formula  space group  case  theory  remark  result
Mg2Pd8P  P4/mmm  -  r²SCAN  -  mean Mg Bader volume 5.4 Å^3; mean Pd Bader volume 17.9 Å^3; mean P Bader volume 12.1 Å^3
RaCuAmO2(BO3)  P4bm  -  r²SCAN+U  -  ΔH_f -2.6 eV/atom
rubidium molybdenyl iodate  Pna21  missing oxygen atom (v_{O}), site 4a: 0.06 0.52 0.97  HSE06  further charges may be stable  trap level E_t − E_v (2+/+) 2.57 eV; trap depth E_c − E_t (2+/+) 1.19 eV
Pd5Au2Cu  Pbam  neutral Pd-on-Cu antisite, 32-atom cell  r²SCAN  -  mean outward relaxation of the nearest neighbours around the defect 0.026 Å; largest displacement magnitude among host-lattice atoms 0.048 Å
Ba2Ca2Mg15  R-3m  -  r²SCAN  -  L* 91; CIE a* 0.00; CIELAB yellow-blue coordinate b* 4; CIE 1976 a,b chroma 4
SrY2S4  Pnma  -  G0W0 from r²SCAN (with r²SCAN's spin-orbit coupling added)  -  calculated smallest direct gap from G0W0 with spin-orbit coupling 3.33 eV; calculated difference between the direct and fundamental band gaps (G0W0+SOC) 0.00 eV
CoTcO4Cl  P-1  -  r²SCAN+U+rVV10 shifted to the HSE06 gap  -  refractive index in the long-wavelength limit 2.20; electronic part of the relative permittivity (ε_el) 4.84; refractive index n (λ = 589 nm) 2.34; double refraction at long wavelengths 0.059; birefringence value (Δn) at λ = 589 nm 0.087; energy at which direct absorption first reaches 1 per micrometre 2.66 eV
Hf2N2Se  P63/mmc  -  HSE06  -  calculated minimum vertical gap between the valence and conduction bands 2.84 eV; calculated band gap with SOC 1.42 eV; calculated E_g^dir (with SOC) 2.79 eV
SrMgH4  Cmc21  holes  HSE06+SOC  -  maximum PF/τ at room temperature 8.3 ×10¹⁰ W/(m K² s); maximum PF/τ at 600 K 23 ×10¹⁰ W/(m K² s); maximum PF/τ at 900 K 36 ×10¹⁰ W/(m K² s)
Rh2Sb  Fm-3m  -  LAK  -  density of electronic states g(E) within roughly 0.2 eV on either side of the Fermi level 0.438 states/eV per atom; ⟨v_F⟩ 6.911 10⁵ m/s
La2CuMnO6  C2/m  -  r²SCAN+U  -  lanthanum electric field gradient (V_zz) -8.14 ×10²¹ V/m²; asymmetry parameter of the electric field gradient at La 0.91; absolute value of eQV_zz/h at the lanthanum nucleus 40.5 MHz; highest La NQR frequency 7.91 MHz; copper electric field gradient (V_zz) -21.2 ×10²¹ V/m²; asymmetry parameter of the electric field gradient at Cu 0.05
Rb2Tl2Te3  C2/m  -  r²SCAN+rVV10  -  ΔH_f -0.7 eV/atom